Within r²SCAN, BeNiTa (space group #63) is found to have a volume of the unit cell (24 atoms) of 287.5 Å³ and a volume per atom of 11.98 Å³.

CoIrS4 (space group P21/c) was studied in r²SCAN, where its cell volume (12 atoms) equals 179.5 Å³ and its volume per atom equals 14.96 Å³.

Within GGA-PBEsol, Na2AgAuF8 (space group Fmmm) is found to have a conventional cell volume of 661.4 Å³ and a number of atoms in the cell of 48.

Within PET-MAD-S 1.6+D3(BJ) (machine-learned potential), Cd₂SSe₂TeZn₂ (space group #143) is found to have a unit cell volume (24 atoms) of 617.5 Å³.

Within PET-OMat-S (machine-learned potential), LaNiO₄ (space group #2) is found to have a volume of the unit cell (Z = 1) of 79.06 Å³.

AuBr₈Cl₂₄I₁₂Sb₃ (space group #2) was studied in rev-vdW-DF2, where its unit cell volume equals 1561 Å³, its number of formula units Z equals 1 and its volume per atom equals 32.53 Å³.

FeNi₆Pd (space group #123) was studied in r²SCAN, where its unit cell volume (Z = 1) equals 90.16 Å³.

Within GGA-PBEsol, Cu₂Se₄Si (space group #121) is found to have a unit cell volume (Z = 2) of 296.4 Å³ and a volume per atom of 21.17 Å³.

Within r²SCAN+U, Ca3Mg2Fe(CO3)6 (space group P-1) is found to have a cell volume V of 322.5 Å³, a number of atoms in the cell of 30 and a volume per atom of 10.75 Å³.

Within GGA-PBEsol, BrO₄Sc₃ (space group #123) is found to have a unit cell volume of 112.7 Å³ and a number of formula units Z of 1.

Nb₂O₆Pb (space group #12) was studied in GGA-PBEsol, where its cell volume equals 264.4 Å³ and its number of atoms in the cell equals 18.

Within GGA-PBEsol, Br₆KPb₂Tl (space group #146) is found to have a volume of the conventional unit cell (hexagonal axes, 30 atoms) of 1120 Å³.